First-principles data

We ran HSE06+SOC on 2H-AgInO2 (space group P63/mmc) and found that its intrinsic Seebeck coefficient at 900 K with DOS scattering is -862 μV/K.
We ran LDA on CsKTl2Pb2 (space group P4mm) (remark: doubtful) and found that its density of states N(E) averaged over approximately EF ± 0.2 eV is 0.286 states/eV per atom.
When a neutral Va(V) center (6-fold site) in V5GaGe2 (space group C2/c) (supercell of 32 atoms) is calculated with HSE06, the density of states N(E) averaged over approximately EF ± 0.4 eV is 0.547 states/eV per atom.
When Rb2HfFBr5 (space group I4mm) is calculated with r²SCAN, the lowest Γ-point phonon frequency excluding acoustic modes (imaginary reported as negative) is -27.25 cm⁻¹, the mean electronic dielectric constant ε∞ is 2.877, the directionally averaged long-wavelength refractive index is 1.696 and the optical anisotropy Δn (ne − no) is -0.075.